Calculated properties

Crystal	Space group	Case	Theory	Remark	Result
intermetallic Ti3Rh2Pd	P4/mmm	-	DFT-r2SCAN	-	modulus of rigidity 61.8 GPa; Young's modulus of elasticity 166 GPa; ν 0.35; density ρ 8.37 g cm⁻³; bulk modulus B 180 GPa; AU 0.25
In7N2P4As	R3m	ε_[11-20] = -1.5%, uniaxial	DFT-PBEsol	-	ΔE vs. the undeformed cell 1.392 meV atom⁻¹; longitudinal stress in uniaxial tension (+) or compression (−) -1.239 GPa
BaYMn2O5 (barium yttrium manganese oxide)	P4/mmm	-	r2SCAN+U	-	ε2^inter(3 eV) 0.50; ε2^inter(5 eV) 1.3
TlBi2GaO6 (thallium bismuth gallium oxide)	R3	-	DFT-r2SCAN	-	formation energy from the elements -1.30 eV/atom
AgAs2	P21/c	(110) surface, 11.9 Å film	DFT-r2SCAN	-	theoretical VBM–CBM gap 0.00 eV
Cs2Li2SiO4	P-1	300 K	DFT-r2SCAN	-	cubic anharmonicity of the forces at classical thermal amplitudes as a percentage of the harmonic term 18; percentage contribution of four-phonon processes to the scattering of heat-carrying phonons 10; percent of lattice heat conduction due to interband phonon tunneling 20
NbCuGe2 (niobium copper germanide)	P4/nmm	-	DFT-r2SCAN	-	formation energy from the elements -0.28 eV/atom
BaSrMgZnSi2	Pm	2 + 2 superlattice	DFT-HSE06	doubtful: it includes the strain energy of another functional's geometry	formation energy from the elements -0.40 eV/atom
intermetallic Ti3Ir2Ga3	P-62m	-	DFT-r2SCAN	-	median phonon energy weighted by contribution to the resistivity at 77 K 13 meV
intermetallic TiRu2Ga2	I4/mmm	-	DFT-r2SCAN	-	B0 205 GPa
CaMg30NiO32 (calcium magnesium nickel oxide)	P4/mmm	-	r2SCAN+U	-	ΔE_hull 17 meV atom⁻¹; density ρ 3.68 g cm⁻³
CdGeTeO6	P312	-	DFT-r2SCAN	-	net magnetic moment μ 0.00 Bohr magnetons per atom
C12H28N4O2P2	P-1	-	r2SCAN+rVV10	-	electron effective mass at 7° from the b axis 5.7 m_0; me* (9° from a*) 22 m_0
Nb2NiSe2S4	C2/m	600 K	r2SCAN+rVV10	-	frequency at 50% cumulative lattice thermal conductivity 55 cm-1; frequency at 90% cumulative lattice thermal conductivity 163 cm-1
TiMoGaC (titanium molybdenum gallium carbide)	P6_3mc	-	DFT-r2SCAN	-	Ga 4p orbital occupancy per atom 2.2; mean energy of the filled gallium 4p states measured from the Fermi level -3.20 eV; C 2p orbital occupancy per atom 3.2; mean energy of the filled carbon 2p states measured from the Fermi level -4.72 eV
BaV4O9 (barium vanadium oxide)	P4/n	-	r2SCANh	-	formation energy from the elements -2.86 eV/atom